## ordered CdSe0.5S0.5 (P3m1, trigonal)
r2SCAN + spin-orbit coupling results
undoped Seebeck coefficient with scattering by density of states (600 K): -973 μV/K
undoped Seebeck coefficient with scattering by density of states (900 K): -650 μV/K

## Bi2O2Se3Sr2 (C2/m, monoclinic)
r2SCAN + spin-orbit coupling results
remark: The undoped crystal's own electrons and holes change the coefficient by 10 μV/K or more up to 10¹⁸ per cm³ at 900 K, and the second set's often at heavier doping and lower temperature too. Those values hang on the gap, and on giving electrons and holes the same relaxation time. r2SCAN usually makes a gap too narrow. HSE06 gives these bands a gap of 1.24 eV
undoped Seebeck coefficient with scattering by density of states (600 K): 630 μV/K
undoped Seebeck coefficient with scattering by density of states (900 K): 389 μV/K

## monoclinic Bi2Rh
r2SCAN + spin-orbit coupling results
remark: The undoped crystal's own electrons and holes change the coefficient by 10 μV/K or more up to 10²⁰ per cm³ at 300 K, up to 10²¹ at 600 K and up to 10²¹ at 900 K, and the second set's often at heavier doping and lower temperature too. Those values, of which some even have their sign reversed, hang on the overlap, and on giving electrons and holes the same relaxation time. HSE06 gives these bands no gap
undoped Seebeck coefficient with scattering by density of states (300 K): -43 μV/K
undoped Seebeck coefficient with scattering by density of states (600 K): -32 μV/K
undoped Seebeck coefficient with scattering by density of states (900 K): -27 μV/K

## PSe4Y (P-1, triclinic)
r2SCAN + spin-orbit coupling results
undoped Seebeck coefficient with scattering by density of states (900 K): -651 μV/K

## rucklidgeite (Bi2PbTe4) (R-3m, rhombohedral)
r2SCAN + spin-orbit coupling results
remark: The undoped crystal's own electrons and holes change the coefficient by 10 μV/K or more up to 10¹⁹ per cm³ at 300 K, up to 10²⁰ at 600 K and up to 10²⁰ at 900 K, and the second set's often at heavier doping and lower temperature too. Those values hang on the gap, and on giving electrons and holes the same relaxation time. r2SCAN usually makes a gap too narrow. HSE06 gives these bands a gap of 0.11 eV
undoped Seebeck coefficient with scattering by density of states (300 K): -130 μV/K
undoped Seebeck coefficient with scattering by density of states (600 K): -90 μV/K
undoped Seebeck coefficient with scattering by density of states (900 K): -71 μV/K

## O2SeSr2TeZn2 (P3m1, trigonal)
r2SCAN + spin-orbit coupling results
undoped Seebeck coefficient with scattering by density of states (600 K): -710 μV/K
undoped Seebeck coefficient with scattering by density of states (900 K): -476 μV/K

## KPt2S3 (R-3m, rhombohedral)
r2SCAN + spin-orbit coupling results
remark: The undoped crystal's own electrons and holes change the coefficient by 10 μV/K or more up to 10¹⁸ per cm³ at 900 K, and the second set's often at heavier doping and lower temperature too. Those values hang on the gap, and on giving electrons and holes the same relaxation time. r2SCAN usually makes a gap too narrow. HSE06 gives these bands a gap of 2.03 eV
undoped Seebeck coefficient with scattering by density of states (900 K): -737 μV/K

## GaHf2Ni2Sb (I-42d, tetragonal)
r2SCAN + spin-orbit coupling results
remark: The undoped crystal's own electrons and holes change the coefficient by 10 μV/K or more up to 10¹⁹ per cm³ at 600 K and up to 10²⁰ at 900 K, and the second set's often at heavier doping and lower temperature too. Those values, of which some even have their sign reversed, hang on the gap, and on giving electrons and holes the same relaxation time. HSE06 gives these bands a gap of 0.50 eV
undoped Seebeck coefficient with scattering by density of states (300 K): -415 μV/K
undoped Seebeck coefficient with scattering by density of states (600 K): -287 μV/K
undoped Seebeck coefficient with scattering by density of states (900 K): -244 μV/K

## 2H-CuInO2 (P6_3/mmc, hexagonal)
r2SCAN + spin-orbit coupling results
remark: The undoped crystal's own electrons and holes change the coefficient by 10 μV/K or more up to 10¹⁹ per cm³ at 600 K and up to 10²⁰ at 900 K, and the second set's often at heavier doping and lower temperature too. Those values, of which some even have their sign reversed, hang on the gap, and on giving electrons and holes the same relaxation time. r2SCAN usually makes a gap too narrow. HSE06 gives these bands a gap of 1.68 eV
undoped Seebeck coefficient with scattering by density of states (600 K): -522 μV/K
undoped Seebeck coefficient with scattering by density of states (900 K): -350 μV/K

## AgCuIn2Se2Te2 (C2, monoclinic)
r2SCAN + spin-orbit coupling results
remark: The undoped crystal's own electrons and holes change the coefficient by 10 μV/K or more up to 10¹⁸ per cm³ at 300 K, up to 10¹⁹ at 600 K and up to 10²⁰ at 900 K, and the second set's often at heavier doping and lower temperature too. Those values, of which some even have their sign reversed, hang on the gap, and on giving electrons and holes the same relaxation time. r2SCAN usually makes a gap too narrow. HSE06 gives these bands a gap of 0.65 eV
undoped Seebeck coefficient with scattering by density of states (300 K): -205 μV/K
undoped Seebeck coefficient with scattering by density of states (600 K): -103 μV/K
undoped Seebeck coefficient with scattering by density of states (900 K): -73 μV/K

## Ga2Mg2Se5 (P-3m1, trigonal)
HSE06 + spin-orbit coupling results
undoped Seebeck coefficient with scattering by density of states (900 K): -700 μV/K

## CdMgTe4Zn2 (I-42m, tetragonal)
r2SCAN + spin-orbit coupling results
undoped Seebeck coefficient with scattering by density of states (900 K): -883 μV/K

## Bi2CaO6 (P4_2/mnm, tetragonal)
r2SCAN + spin-orbit coupling results
remark: The undoped crystal's own electrons and holes change the coefficient by 10 μV/K or more up to 10¹⁹ per cm³ at 300 K, up to 10²⁰ at 600 K and up to 10²¹ at 900 K, and the second set's often at heavier doping and lower temperature too. Those values, of which some even have their sign reversed, hang on the gap, and on giving electrons and holes the same relaxation time. r2SCAN usually makes a gap too narrow. HSE06 gives these bands a gap of 0.99 eV
undoped Seebeck coefficient with scattering by density of states (300 K): -232 μV/K
undoped Seebeck coefficient with scattering by density of states (600 K): -147 μV/K
undoped Seebeck coefficient with scattering by density of states (900 K): -118 μV/K

## 2H-CuGaO2 (P63/mmc)
r2SCAN + spin-orbit coupling results
remark: The undoped crystal's own electrons and holes change the coefficient by 10 μV/K or more up to 10¹⁸ per cm³ at 900 K, and the second set's often at heavier doping and lower temperature too. Those values hang on the gap, and on giving electrons and holes the same relaxation time. r2SCAN usually makes a gap too narrow. HSE06 gives these bands a gap of 2.44 eV
undoped Seebeck coefficient with scattering by density of states (900 K): -679 μV/K

## AgAuS (P2_1/m, monoclinic)
HSE06 + spin-orbit coupling results
undoped Seebeck coefficient with scattering by density of states (600 K): -591 μV/K
undoped Seebeck coefficient with scattering by density of states (900 K): -417 μV/K

## B1 PbTe
HSE06 + spin-orbit coupling results
undoped Seebeck coefficient with scattering by density of states (300 K): -132 μV/K
undoped Seebeck coefficient with scattering by density of states (600 K): -133 μV/K
undoped Seebeck coefficient with scattering by density of states (900 K): -113 μV/K

## Bi5CuS8 (C2, monoclinic)
r2SCAN + spin-orbit coupling results
remark: The undoped crystal's own electrons and holes change the coefficient by 10 μV/K or more up to 10²⁰ per cm³ at 300 K, up to 10²⁰ at 600 K and up to 10²¹ at 900 K, and the second set's often at heavier doping and lower temperature too. Those values, of which some even have their sign reversed, hang on the overlap, and on giving electrons and holes the same relaxation time. r2SCAN can close a real gap. HSE06 gives these bands a gap of 0.32 eV
undoped Seebeck coefficient with scattering by density of states (300 K): -104 μV/K
undoped Seebeck coefficient with scattering by density of states (600 K): -108 μV/K
undoped Seebeck coefficient with scattering by density of states (900 K): -98 μV/K

## ordered ZnTe0.2Se0.8 (R3m, rhombohedral)
HSE06 + spin-orbit coupling results
undoped Seebeck coefficient with scattering by density of states (600 K): -908 μV/K
undoped Seebeck coefficient with scattering by density of states (900 K): -618 μV/K

## B2ReTi2 (P4/mbm, tetragonal)
HSE06 + spin-orbit coupling results
undoped Seebeck coefficient with scattering by density of states (300 K): 2 μV/K
undoped Seebeck coefficient with scattering by density of states (600 K): 7 μV/K
undoped Seebeck coefficient with scattering by density of states (900 K): 10 μV/K

## CMg2 (Fm-3m, cubic)
r2SCAN + spin-orbit coupling results
remark: The undoped crystal's own electrons and holes change the coefficient by 10 μV/K or more up to 10¹⁸ per cm³ at 900 K, and the second set's often at heavier doping and lower temperature too. Those values hang on the gap, and on giving electrons and holes the same relaxation time. r2SCAN usually makes a gap too narrow. HSE06 gives these bands a gap of 1.39 eV
undoped Seebeck coefficient with scattering by density of states (600 K): -918 μV/K
undoped Seebeck coefficient with scattering by density of states (900 K): -620 μV/K

## LiNSr (P4_2/mmc, tetragonal)
r2SCAN + spin-orbit coupling results
remark: The undoped crystal's own electrons and holes change the coefficient by 10 μV/K or more up to 10¹⁸ per cm³ at 600 K and up to 10¹⁹ at 900 K, and the second set's often at heavier doping and lower temperature too. Those values, of which some even have their sign reversed, hang on the gap, and on giving electrons and holes the same relaxation time. r2SCAN usually makes a gap too narrow. HSE06 gives these bands a gap of 1.14 eV
undoped Seebeck coefficient with scattering by density of states (600 K): -544 μV/K
undoped Seebeck coefficient with scattering by density of states (900 K): -370 μV/K

## O6Sb2W (P-1, triclinic)
r2SCAN + spin-orbit coupling results
undoped Seebeck coefficient with scattering by density of states (900 K): -925 μV/K

## rutile SnO2 (P42/mnm)
r2SCAN + spin-orbit coupling results
undoped Seebeck coefficient with scattering by density of states (900 K): -1003 μV/K

## In3AlSb4 (I-42m)
r2SCAN + spin-orbit coupling results
remark: The undoped crystal's own electrons and holes change the coefficient by 10 μV/K or more up to 10¹⁸ per cm³ at 600 K and up to 10¹⁹ at 900 K, and the second set's often at heavier doping and lower temperature too. Those values, of which some even have their sign reversed, hang on the gap, and on giving electrons and holes the same relaxation time. r2SCAN usually makes a gap too narrow. HSE06 gives these bands a gap of 0.64 eV
undoped Seebeck coefficient with scattering by density of states (300 K): -628 μV/K
undoped Seebeck coefficient with scattering by density of states (600 K): -300 μV/K
undoped Seebeck coefficient with scattering by density of states (900 K): -202 μV/K

## Ag2Se3Si (Cc, monoclinic)
r2SCAN + spin-orbit coupling results
undoped Seebeck coefficient with scattering by density of states (900 K): -793 μV/K

## GeMgSr (Pnma, orthorhombic)
HSE06 + spin-orbit coupling results
undoped Seebeck coefficient with scattering by density of states (300 K): -318 μV/K
undoped Seebeck coefficient with scattering by density of states (600 K): -155 μV/K
undoped Seebeck coefficient with scattering by density of states (900 K): -57 μV/K

## beta-AgO3V (Cm, monoclinic)
r2SCAN + spin-orbit coupling results
remark: The holes are so heavy that they may hop rather than move in bands, which the calculation assumes
undoped Seebeck coefficient with scattering by density of states (900 K): -366 μV/K

## SnSr2Te3 (Immm, orthorhombic)
r2SCAN + spin-orbit coupling results
remark: The undoped crystal's own electrons and holes change the coefficient by 10 μV/K or more up to 10¹⁸ per cm³ at 900 K, and the second set's often at heavier doping and lower temperature too. Those values hang on the gap, and on giving electrons and holes the same relaxation time. r2SCAN usually makes a gap too narrow. HSE06 gives these bands a gap of 1.56 eV
undoped Seebeck coefficient with scattering by density of states (900 K): -638 μV/K

## PSi (R-3m, rhombohedral)
HSE06 + spin-orbit coupling results
undoped Seebeck coefficient with scattering by density of states (600 K): 578 μV/K
undoped Seebeck coefficient with scattering by density of states (900 K): 427 μV/K

## ordered Cd0.75Zn0.25Se (P-43m, cubic)
r2SCAN + spin-orbit coupling results
undoped Seebeck coefficient with scattering by density of states (600 K): -909 μV/K
undoped Seebeck coefficient with scattering by density of states (900 K): -598 μV/K

## P14SnZn (Pnma, orthorhombic)
r2SCAN + spin-orbit coupling results
remark: The undoped crystal's own electrons and holes change the coefficient by 10 μV/K or more up to 10¹⁸ per cm³ at 900 K, and the second set's often at heavier doping and lower temperature too. Those values hang on the gap, and on giving electrons and holes the same relaxation time. r2SCAN usually makes a gap too narrow. In the DFT code and without spin-orbit coupling, HSE06 gives these bands a gap of 1.88 eV
undoped Seebeck coefficient with scattering by density of states (900 K): -383 μV/K

## As3Mg2Sr2 (C2/m, monoclinic)
r2SCAN + spin-orbit coupling results
remark: The undoped crystal's own electrons and holes change the coefficient by 10 μV/K or more up to 10¹⁸ per cm³ at 600 K and up to 10¹⁹ at 900 K, and the second set's often at heavier doping and lower temperature too. Those values hang on the gap, and on giving electrons and holes the same relaxation time. r2SCAN usually makes a gap too narrow. HSE06 gives these bands a gap of 1.00 eV
undoped Seebeck coefficient with scattering by density of states (600 K): 98 μV/K
undoped Seebeck coefficient with scattering by density of states (900 K): 121 μV/K